BaO6SiTe(10-11) slab (P312); r²SCAN+rVV10 (remark: may be polar); γ_surf: 1.1 J m⁻²
Ba2N8Si5(0 0 1) slab (Pmn2_1); r2SCAN (remark: may be polar); γ_surf: 2.0 J m⁻²
Zn2SiS2 (R3m), (11-23) surface; r2SCAN (remark: may be polar); γ_surf: 0.8 J m⁻²
Cr4CuS8V(1 1 1) slab (Pmma); r2SCAN; γ_surf: 0.9 J m⁻²
AgCdInS3(0 0 1) slab (Cm); r²SCAN+rVV10; γ_surf: 0.6 J m⁻²
As2Co2CuO8(0 0 1) slab (P-1), 6.2 Å thick layer; PBEsol; γ_surf: 0.3 J m⁻²
half-Heusler MnNiSb(1 1 0) slab (F-43m); r2SCAN; γ_surf: 1.3 J m⁻²
Ge2O7SrZr(1 0 0) slab (C2), top layer GeO, then O; r2SCAN; γ_surf: 1.4 J m⁻²
LaCu2P2 (I4/mmm), (100) surface, 3.9 Å film; LDA (remark: doubtful: it includes the strain energy of another functional's geometry); γ_surf: 1.3 J m⁻²
Co2NiTa(0001) slab (R-3m), 12.3 Å thick layer; HSE06 (remark: doubtful: it includes the strain energy of another functional's geometry); γ_surf: 1.1 J m⁻²
Mg8Zn8Sn7Ge9AsN31 (P1), (201) surface; r2SCAN (remark: may be polar); γ_surf: 1.6 J m⁻²
SbZr3(1 0 1) slab (P4_2/n); r2SCAN; γ_surf: 1.5 J m⁻²
Ge2NiTi(1 0 0) slab (P4/nmm), 5.5 Å thick layer; r2SCAN (remark: doubtful: it includes the strain energy of another functional's geometry); γ_surf: 1.8 J m⁻²
NbO(1 0 0) slab (Pm-3m); r²SCAN+rVV10; γ_surf: 1.9 J m⁻²
paramontroseite O2V(1 0 0) slab (Pnma), 4.6 Å thick layer; r2SCAN; γ_surf: 0.6 J m⁻²
Ge3O12W2(10-14) slab (R-3c); r2SCAN; γ_surf: 0.6 J m⁻²
CoGe2Pr(0 0 1) slab (Cmcm); r2SCAN; γ_surf: 1.1 J m⁻²
B20 GeRu(1 1 0) slab; PBEsol; γ_surf: 1.9 J m⁻²
In2KO12Ta3TlW(1 1 1) slab (P-1); r2SCAN; γ_surf: 0.8 J m⁻²
CaGa2N2Sr(1 1 0) slab (P4mm), top layer CaGa2N2Sr, then CaGa2N2Sr; r2SCAN; γ_surf: 0.5 J m⁻²
As4BeHgSi2(1 0 1) slab (I-4); r2SCAN (remark: may be polar); γ_surf: 0.8 J m⁻²
BaIrAlO6 (P312), (11-20) surface, 5.1 Å film; PBEsol; γ_surf: 0.6 J m⁻²
HISSr(0001) slab (P6_3mc); r²SCAN+rVV10; γ_surf: 0.3 J m⁻²
EuHg3(0001) slab (P6_3/mmc), 7.6 Å thick layer; HSE06 (remark: not the ground state; doubtful: it includes the strain energy of another functional's geometry); γ_surf: 0.4 J m⁻²
Mn3Nb12Sn(1 1 0) slab (Fm-3); r2SCAN; γ_surf: 2.5 J m⁻²
MnPd5S(1 0 1) slab (P4/mmm), top layer a half-occupied layer of Pd, then Pd and Pd; r2SCAN; γ_surf: 1.4 J m⁻²
CHfZr(0 1 1) slab (Imma); PBEsol; γ_surf: 2.4 J m⁻²
Sc2PtSn (P4/mmm), (110) surface, 6.9 Å film; PET-OMAD-S (machine-learned potential); γ_surf: 1.0 J m⁻²
CsBaBi (P4/nmm), (103) surface; r2SCAN; γ_surf: 0.2 J m⁻²
AlBaLaO6Ti(0 0 1) slab (Pmmm); r2SCAN; γ_surf: 1.3 J m⁻²
CaLa4O6(1 3 0) slab (C2/m); r2SCAN; γ_surf: 0.6 J m⁻²
RbKPdP2 (Cmcm), (010) surface; r²SCAN+rVV10; γ_surf: 0.4 J m⁻²